First-principles data

According to GGA-PBEsol, BaPd2Sn (C2/m) has a conventional cell volume of 200.7 Å³ and a number of atoms in the cell of 8. At the r²SCAN level, Fe2Co2NiAl5 (P4/mmm) shows a conventional cell volume of 119.1 Å³, a number of atoms in the cell of 10 and a volume per atom of 11.91 Å³. According to WC, TaGe2 (P4/nmm, No. 129) has a conventional cell volume of 100.3 Å³ and a number of atoms in the cell of 6. At the PET-MAD-S 1.6 (machine-learned potential) level, CaZnO2 (P-4m2, No. 115) shows a conventional cell volume of 52.05 Å³ and a number of formula units Z of 1. At the SevenNet-0 (machine-learned potential) level, Y4Cd2MgZnAs4O4 (I-42m, No. 121) shows a conventional cell volume of 605.8 Å³ and a number of formula units Z of 2. According to r2SCAN+U, Ba2AlMoO6 (I4/mmm, No. 139) has a conventional cell volume of 250.6 Å³ and a number of atoms in the cell of 20. According to GGA-PBEsol, TiPd (P2_1/m, No. 11) has a conventional cell volume of 60.39 Å³ and a number of formula units Z of 2. At the r²SCAN level, Sr4ScHO5 (R-3m) shows a conventional cell volume (hexagonal axes, 66 atoms) of 1065 Å³. At the r²SCAN level, WTi2Al3 (Amm2, No. 38) shows a conventional cell volume (Z = 2) of 187.6 Å³. At the r2SCAN+U level, CuTiO2 (C2/m, No. 12) shows a conventional cell volume of 96.00 Å³, a number of atoms in the cell of 8 and a volume per atom of 12.00 Å³. According to r²SCAN, LiPdAuZn (F-43m, No. 216) has a conventional cell volume (16 atoms) of 226.9 Å³. At the r²SCAN level, CaYZn2 (P4/mmm, No. 123) shows a conventional cell volume (4 atoms) of 92.96 Å³. According to GGA-PBEsol, Ag3SeF2 (Immm, No. 71) has a conventional cell volume (12 atoms) of 196.0 Å³. At the GGA-PBEsol level, ZrGa (Cmcm, No. 63) shows a conventional cell volume (8 atoms) of 150.1 Å³. According to r²SCAN, NdMg2Pt (Cmcm, No. 63) has a conventional cell volume (Z = 4) of 363.4 Å³. At the r2SCAN+rVV10 level, La8Sn5Bi (I-4, No. 82) shows a conventional cell volume of 942.2 Å³ and a number of atoms in the cell of 28. According to GGA-PBEsol, SrZnBiSb (I4/mmm, No. 139) has a conventional cell volume (16 atoms) of 442.2 Å³. According to EAM (force field), FeCoNi (P3m1, No. 156) has a conventional cell volume (3 atoms) of 34.02 Å³. According to GFN1-xTB (tight binding), CSi3 (Fmm2, No. 42) has a conventional cell volume of 267.8 Å³ and a number of atoms in the cell of 16. According to r²SCAN, ScFeAl2 (P4/mmm, No. 123) has a conventional cell volume (Z = 1) of 63.51 Å³ and a volume per atom of 15.88 Å³. According to r²SCAN, In3Ga4P6As (R3m, No. 160) has a conventional cell volume (hexagonal axes) of 963.3 Å³ and a number of atoms in the cell of 42. At the r2SCAN+rVV10 level, MgAlAsTe (Pca2_1, No. 29) shows a conventional cell volume (16 atoms) of 438.2 Å³ and a volume per atom of 27.39 Å³. At the r²SCAN level, RaBaI2F2 (P4mm, No. 99) shows a conventional cell volume of 182.1 Å³, a number of atoms in the cell of 6 and a volume per atom of 30.35 Å³. According to r²SCAN, Zr5Si3N (P6_3/mcm, No. 193) has a conventional cell volume of 304.9 Å³ and a number of atoms in the cell of 18. According to r2SCAN+U, MnF3 (P2_1/c, No. 14) has a conventional cell volume (16 atoms) of 207.7 Å³. At the r²SCAN level, SrTiNb2N5 (Amm2, No. 38) shows a conventional cell volume of 236.0 Å³ and a number of formula units Z of 2. According to GGA-PBEsol, ZrPtNi2Si4 (Pm, No. 6) has a conventional cell volume (Z = 1) of 115.1 Å³. At the GGA-PBEsol level, cubic perovskite BiFeO3 shows a conventional cell volume of 55.39 Å³ and a number of formula units Z of 1. At the r²SCAN level, LaPt2SbAs (P4/nmm, No. 129) shows a conventional cell volume of 213.8 Å³ and a number of atoms in the cell of 10. According to SevenNet-l3i5 (machine-learned potential), La2TiZnSb2O2 (P-4m2, No. 115) has a conventional cell volume (8 atoms) of 175.3 Å³. At the r²SCAN level, KMgBe3F9 (P-6) shows a conventional cell volume (14 atoms) of 180.6 Å³. According to r²SCAN, Al4GaN5 (I-4m2, No. 119) has a conventional cell volume of 212.2 Å³ and a number of formula units Z of 2.